DFT results

With DFT (PBEsol), we obtain for a (10-11)-oriented surface of Hf1 N4 Sc4 (R-3m) (11.0 Å slab) a mean density of states in a window of roughly ±0.2 eV centred on EF of 0.512 states/eV per atom. With hybrid DFT (HSE06), we obtain for CaAg4Sb2 (R-3m) a mean density of states in a window of roughly ±0.2 eV centred on EF of 0.102 states/eV per atom, a G_VRH of 17.83 GPa, a modulus of elasticity (Hill average) of 48.30 GPa, a single-crystal elastic constant C11 of 112.5 GPa, a single-crystal elastic constant C12 of 51.49 GPa and a single-crystal elastic constant C13 of 27.32 GPa. With HISS, we obtain for a (11-20) film of IrRhZn4Si2 (about 8 Å thick) a mean density of states in a window of roughly ±0.2 eV centred on EF of 0.192 states/eV per atom. Calculations on Ge1 Si1 Ta1 (P3₂12) with LAK yield a mean density of states in a window of roughly ±0.2 eV centred on EF of 0.318 states/eV per atom. Calculations on LaNiAl (P-6m2) with optB88-vdW yield a mean density of states in a window of roughly ±0.2 eV centred on EF of 0.958 states/eV per atom, an average band velocity magnitude at EF of 3.549 10⁵ m/s, a single-crystal elastic constant C11 of 83.58 GPa, a single-crystal elastic constant C12 of 104.5 GPa, a single-crystal elastic constant C13 of 55.99 GPa and a single-crystal elastic constant C33 of 80.80 GPa. Calculations on Cr1 H2 Ti2 (I4/mmm) with DFT (PBEsol) yield a mean density of states in a window of roughly ±0.2 eV centred on EF of 0.642 states/eV per atom, a G_VRH of 54.35 GPa, a modulus of elasticity (Hill average) of 146.9 GPa, a single-crystal elastic constant C11 of 274.3 GPa, a single-crystal elastic constant C12 of 96.07 GPa and a single-crystal elastic constant C13 of 140.1 GPa. With hybrid DFT (HSE06), we obtain for Ni2CuSn (I4/mmm) (+2% biaxial strain in the (001) plane) (remark: doubtful: it relaxed to a cell whose proportions differ from the given one's by over 8%) a mean density of states in a window of roughly ±0.2 eV centred on EF of 0.380 states/eV per atom, an average band velocity magnitude at EF of 8.819 10⁵ m/s, an E_strained − E_unstrained of 0.679 meV atom⁻¹ and a direction-averaged in-plane stress σip (positive for tension) of -0.064 GPa. With DFT (r2SCAN), we obtain for C40 VSi₂ (P6₂22) (+1.2% [11-20] uniaxial strain) a mean density of states in a window of roughly ±0.2 eV centred on EF of 0.537 states/eV per atom, an E_strained − E_unstrained of 2.073 meV atom⁻¹ and a uniaxial stress (tension positive) of 4.448 GPa. Calculations on Al1 Pd1 Rh1 Zn1 (P4mm) (at a pressure of 6 GPa) with hybrid DFT (HSE06) yield a mean density of states in a window of roughly ±0.2 eV centred on EF of 0.204 states/eV per atom and an average band velocity magnitude at EF of 8.296 10⁵ m/s. With DFT (PBEsol), we obtain for Al5 Fe1 V2 (Cmmm) (at a pressure of 10 GPa) a mean density of states in a window of roughly ±0.2 eV centred on EF of 0.761 states/eV per atom, a spin polarization near the Fermi level of 1.46 % and a maximum atom-resolved spin moment of 2.265 μ_B. Calculations on Bi1 Ge1 S1 (C2/m) with DFT (r2SCAN) yield a mean density of states in a window of roughly ±0.2 eV centred on EF of 0.146 states/eV per atom. Calculations on a (100)-oriented surface of Mo1 Ti4 (I4/m) (3.6 Å slab) with hybrid DFT (HSE06) yield a mean density of states in a window of roughly ±0.2 eV centred on EF of 1.050 states/eV per atom. With BLYP, we obtain for Cu1 Ge1 Ti1 (P4/nmm) a mean density of states in a window of roughly ±0.2 eV centred on EF of 0.514 states/eV per atom. With SCAN, we obtain for IrRhSi2 (P21/m) (-1% biaxial strain in the (010) plane) (remark: doubtful: the average over energy may be far from the value at the Fermi level itself, and can even change the other way) a mean density of states in a window of roughly ±0.2 eV centred on EF of 0.353 states/eV per atom. With WC, we obtain for Pd4Au3Sn2 (C2/m) a mean density of states in a window of roughly ±0.2 eV centred on EF of 0.317 states/eV per atom. Calculations on the (010) surface of FePdSb4 (P21/c) (12.7 Å film) with r2SCAN+rVV10 (remark: doubtful: the cells may differ in a second way, such as a distortion that only some of them made, so their differences needn't come from the stated change) yield a mean density of states in a window of roughly ±0.2 eV centred on EF of 0.390 states/eV per atom. Calculations on Hf1 Te1 (P-6m2) with LAK yield a mean density of states in a window of roughly ±0.2 eV centred on EF of 0.110 states/eV per atom. With DFT (PBEsol), we obtain for B1 C1 U1 (Cmcm) a mean density of states in a window of roughly ±0.2 eV centred on EF of 1.126 states/eV per atom. With DFT (PBEsol), we obtain for Ni1 Pd1 Si2 (Pmc2₁) a mean density of states in a window of roughly ±0.2 eV centred on EF of 0.245 states/eV per atom. With DFT (r2SCAN), we obtain for the (010) surface of Y2IrSi (Amm2) (4.1 Å film) a mean density of states in a window of roughly ±0.2 eV centred on EF of 0.967 states/eV per atom. In experiments on Fe0.5Ni0.5 (alloy, Fm-3m), the ordered moment is 2.54 μB (single crystal, for Fe, 300 K, disordered, neutron scattering). Calculations on Fe1 Ni1 (P4₂/mmc) (starting symmetry: Pmmm) with hybrid DFT (HSE06) yield a mean density of states in a window of roughly ±0.2 eV centred on EF of 0.301 states/eV per atom, a spin polarization near the Fermi level of -46.43 % and a maximum atom-resolved spin moment of 3.299 μ_B. Calculations on Ru (R-3m) with optB86b-vdW yield a mean density of states in a window of roughly ±0.2 eV centred on EF of 0.890 states/eV per atom and an average band velocity magnitude at EF of 5.360 10⁵ m/s. With DFT (PBEsol), we obtain for the (10-10) surface of Sc3Pt2Ga3 (P-62m) (12.2 Å film) a mean density of states in a window of roughly ±0.2 eV centred on EF of 0.552 states/eV per atom. With SCAN, we obtain for C3 Ge1 Nb3 Sn1 (Pmm2) a mean density of states in a window of roughly ±0.2 eV centred on EF of 0.463 states/eV per atom.